| crystal | space group | method | result |
|---|---|---|---|
| triclinic C36H29N3O8 | P1 | r2SCAN+SOC | spin splitting of the valence band 0.00 meV; conduction-band spin splitting Δc 0.00 meV |
| monoclinic Cl3 In1 Na1 Rb1 | P21/m | r2SCAN+SOC | spin splitting of the valence band 0.00 meV; valence-band linear Rashba/Dresselhaus spin-splitting coefficient 0.00 eV Å; conduction-band spin splitting Δc 0.00 meV; conduction-band spin-splitting coefficient α 0.00 eV Å |
| triclinic niobium(V) oxynitride | P1 | r2SCAN+SOC | spin splitting of the valence band 2 meV; conduction-band spin splitting Δc 0.00 meV |
| orthorhombic CdC10N2H8Br2 | Cmmm | r2SCAN+SOC | spin splitting of the valence band 0.00 meV; valence-band linear Rashba/Dresselhaus spin-splitting coefficient 0.00 eV Å; conduction-band spin splitting Δc 0.00 meV; conduction-band spin-splitting coefficient α 0.00 eV Å |
| orthorhombic Mg1 O5 Pb2 | Cmcm | r2SCAN+SOC | spin splitting of the valence band 0.00 meV; valence-band linear Rashba/Dresselhaus spin-splitting coefficient 0.00 eV Å; conduction-band spin splitting Δc 0.00 meV; conduction-band spin-splitting coefficient α 0.00 eV Å |
| tetragonal Ag5 Bi1 F8 | I-4m2 | r2SCAN+SOC | spin splitting of the valence band 25 meV; valence-band linear Rashba/Dresselhaus spin-splitting coefficient 0.09 eV Å; conduction-band spin splitting Δc 0.00 meV |
| tetragonal Ag2 Cd1 Ge1 Te4 | I-4 | r2SCAN+SOC | spin splitting of the valence band 0.00 meV; valence-band linear Rashba/Dresselhaus spin-splitting coefficient 0.26 eV Å; conduction-band spin splitting Δc 0.00 meV; conduction-band spin-splitting coefficient α 0.29 eV Å |
| monoclinic F8 Hg3 K2 | C2/m | r2SCAN+SOC | spin splitting of the valence band 0.00 meV; valence-band linear Rashba/Dresselhaus spin-splitting coefficient 0.00 eV Å; conduction-band spin splitting Δc 0.00 meV; conduction-band spin-splitting coefficient α 0.00 eV Å |
| triclinic C14H16O5 | P-1 | r2SCAN+SOC | spin splitting of the valence band 0.00 meV; valence-band linear Rashba/Dresselhaus spin-splitting coefficient 0.00 eV Å; conduction-band spin splitting Δc 0.00 meV; conduction-band spin-splitting coefficient α 0.00 eV Å |
| monoclinic P1 Sb1 Sr3 | P21/c | r2SCAN+SOC | spin splitting of the valence band 0.00 meV; valence-band linear Rashba/Dresselhaus spin-splitting coefficient 0.00 eV Å; conduction-band spin splitting Δc 0.00 meV; conduction-band spin-splitting coefficient α 0.00 eV Å |
| C12H10N2PtS2 | C2/c | r2SCAN+SOC | spin splitting of the valence band 0.00 meV; valence-band linear Rashba/Dresselhaus spin-splitting coefficient 0.00 eV Å; conduction-band spin splitting Δc 0.00 meV; conduction-band spin-splitting coefficient α 0.00 eV Å |
| monoclinic C7H5O2I | P21 | r2SCAN+SOC | spin splitting of the valence band 10 meV; valence-band linear Rashba/Dresselhaus spin-splitting coefficient 0.05 eV Å; conduction-band spin splitting Δc 0.00 meV |
| monoclinic Cs2 F10 H4 Ti1 | P21/c | r2SCAN+SOC | spin splitting of the valence band 0.00 meV; valence-band linear Rashba/Dresselhaus spin-splitting coefficient 0.00 eV Å; conduction-band spin splitting Δc 0.00 meV; conduction-band spin-splitting coefficient α 0.00 eV Å |
| monoclinic S1 Se2 Si1 Tl2 | C2/m | r2SCAN+SOC | spin splitting of the valence band 0.00 meV; valence-band linear Rashba/Dresselhaus spin-splitting coefficient 0.00 eV Å; conduction-band spin splitting Δc 0.00 meV; conduction-band spin-splitting coefficient α 0.00 eV Å |
| trigonal O9 Sr4 Ta2 | P-3c1 | r2SCAN+SOC | spin splitting of the valence band 0.00 meV; valence-band linear Rashba/Dresselhaus spin-splitting coefficient 0.00 eV Å; conduction-band spin splitting Δc 0.00 meV; conduction-band spin-splitting coefficient α 0.00 eV Å |
| monoclinic C14H18Br2N2O2 | P21/c | r2SCAN+SOC | spin splitting of the valence band 0.00 meV; valence-band linear Rashba/Dresselhaus spin-splitting coefficient 0.00 eV Å; conduction-band spin splitting Δc 0.00 meV; conduction-band spin-splitting coefficient α 0.00 eV Å |